DFT results

r2SCAN predicts that the 189Os Mössbauer spectrum of EuOsO4 (space group P-1, #2) has a ⟨δ⟩ relative to a ¹⁸⁹Ir Mössbauer source of -0.15 mm/s.